First-principles data

DFT-PBEsol gives FrAlO2 in Fd-3m a static permittivity of 13.3.

DFT-r2SCAN predicts that NaSi2N3 in Cmc2_1 has a static permittivity of 8.0.

DFT-r2SCAN gives lanthanum diselenide (LaSe2) in C2/m a static permittivity of 18.0.

DFT-PBEsol gives MgPbSSe in R3m (uniaxial strain ∥ [0001]: -2.4%) (remark: doubtful) a static permittivity of 38.2.